First-principles data

formula  symmetry  case  theory  result
MgAl$_2$SiN$_4$  I-42m  -  r²SCAN  distance to the convex hull 43 meV atom⁻¹; crystal binding energy relative to isolated atoms 5.55 eV atom⁻¹; ρ 3.21 g/cm3
ZnS0.5Te0.5/MgS on GaAs(110)  -  -  HSE06+SOC  E$_c$(MgS) - E$_c$(ZnS$_{0.5}$Te$_{0.5}$) 0.233 eV; E$_v$(ZnS$_{0.5}$Te$_{0.5}$) - E$_v$(MgS) 2.100 eV; calculated E$_g$(ZnS$_{0.5}$Te$_{0.5}$) 2.199 eV; calculated E$_g$(MgS) 4.532 eV
barium metavanadate (BaV$_2$O$_6$)  C222  -  r²SCAN  frequency ω of the strongest infrared-active mode 705 cm^-1; integrated molar absorption coefficient of the strongest IR band 1887 km/mol; summed IR intensity ΣI_IR 8498 km/mol; frequency of the highest polar LO mode 1031 cm^-1
Sr$_6$P$_3$N  R-3  at 300 K  r2SCAN+rVV10  phonon thermal conductivity in the a direction inside one 100 nm grain 1.6 W/(m·K); intragranular κ$_{lat}$ along the b axis (grain size 100 nm) 1.6 W/(m·K); lattice thermal conductivity along the c axis within a single 100 nm grain 1.7 W/(m·K)